Compound & Space group & Method & Heat of formation [eV atom⁻¹] \\
\hline
Ba2Pt4AuGe3 & P-4m2, #115 & r2SCAN meta-GGA & -0.72 \\
Ba5Pb3 & I4/mcm, #140 & r2SCAN meta-GGA & -0.74 \\
Au5GaSb & P4/mmm, #123 & MACE-MPA-0 (machine-learned potential) & -0.04 \\
InGe3N5 & P-6m2 & r2SCAN meta-GGA & 0.13 \\